Computed values

We ran rSCAN on GaAl4N2As3 [R3m, No. 160] and found that its theoretical band gap is 0.00 eV. When C7H6CuN4 [Cmcm, No. 63] is calculated with hybrid DFT (HSE06), the theoretical band gap is 3.77 eV. We ran hybrid DFT (HSE06) on CsBaCrF6 [Imma, No. 74] and found that its theoretical band gap is 4.69 eV. When LiLa2CuO2S2 [P-4m2, No. 115] ((100)-plane biaxial strain: -0.8%) is calculated with HISS, the theoretical band gap is 3.78 eV.